First-principles data

Within DFT (PBEsol), tetragonal gold monochloride (AuCl) [I4₁/amd] is found to have an elastic tensor component C13 of 14.65 GPa, an elastic tensor component C33 of 39.39 GPa, an elastic tensor component C44 of 1.56 GPa, a νH of 0.417, a polycrystalline P-wave velocity of 1.679 km/s and a polycrystalline transverse sound velocity of 0.632 km/s.
tetragonal Ga5 In2 N7 [I4̄m2] was studied in DFT (PBEsol), where its elastic tensor component C13 equals 137.3 GPa, its elastic tensor component C33 equals 241.1 GPa, its elastic tensor component C44 equals 117.5 GPa, its νH equals 0.286, its Vickers hardness HV from an empirical formula equals 12.82 GPa and its polycrystalline P-wave velocity equals 6.636 km/s.